monoclinic Sn$_{4}$Au$_{2}$La$_{3}$ [C2/m, No. 12]
functional: DFT-PBEsol
unit cell volume: 484.9 Å³
number of atoms in the cell: 18

Cd2SiO4 [P-3m1]
functional: DFT (LDA)
unit cell volume (Z = 2): 178.8 Å³

WZnAl2 [I-4m2]
functional: DFT-PBEsol
cell volume V: 115.0 Å³
number of formula units Z: 2

rhombohedral Tc$_{2}$NdKO$_{6}$ [R32, No. 155]
functional: DFT (r2SCAN)
volume of the unit cell (hexagonal axes, Z = 3): 365.7 Å³
volume per atom: 12.19 Å³

tetragonal Ga$_{2}$SeI$_{4}$ [I4/mmm, No. 139]
functional: DFT (LDA)
cell volume V: 456.8 Å³
number of atoms in the cell: 14

chalcopyrite SnCdAs$_{2}$ [I-42d, No. 122]
functional: revPBE
volume of the unit cell (16 atoms): 490.6 Å³

rhombohedral ScCdSe$_{2}$ [R-3m, No. 166]
functional: DFT (LDA)
volume of the conventional unit cell (hexagonal axes, Z = 3): 255.3 Å³

rhombohedral Sb$_{2}$S$_{2}$Se [R-3m, No. 166]
functional: rev-vdW-DF2
unit cell volume (hexagonal axes): 378.6 Å³
number of atoms in the cell: 15
volume per atom: 25.24 Å³

rhombohedral AlScO$_{3}$ [R3c, No. 161]
functional: DFT-PBE
unit cell volume (hexagonal axes): 301.5 Å³
number of formula units Z: 6

orthorhombic Cr$_{2}$IrAsO$_{8}$ [Cmmm, No. 65]
functional: DFT-PBEsol
unit cell volume: 233.9 Å³
number of atoms in the cell: 24
volume per atom: 9.744 Å³

cubic Ga$_{4}$As$_{3}$Bi [P-43m, No. 215]
functional: DFT-PBEsol
unit-cell volume (Z = 1): 198.2 Å³

tetragonal W$_{2}$ZrB$_{2}$ [I4/mmm, No. 139]
functional: SevenNet-0 (machine-learned potential)
unit-cell volume (10 atoms): 135.3 Å³
volume per atom: 13.53 Å³

monoclinic Y$_{5}$S$_{6}$ [C2/m, No. 12]
functional: MACE-MPA-0 (machine-learned potential)
unit cell volume (22 atoms): 505.9 Å³

orthorhombic PbPt$_{3}$Ti$_{3}$Si$_{2}$ [Imm2, No. 44]
functional: BEEF-vdW
volume of the unit cell: 334.4 Å³
number of formula units Z: 2

tetragonal Al$_{4}$Ga$_{3}$InSr$_{2}$Ba$_{2}$ [I4mm, No. 107]
functional: SG4
cell volume: 636.7 Å³
number of formula units Z: 2

orthorhombic IrFe$_{3}$P$_{2}$ [Pmc2$_{1}$, No. 26]
functional: DFT (r2SCAN)
cell volume V: 138.1 Å³
number of atoms in the cell: 12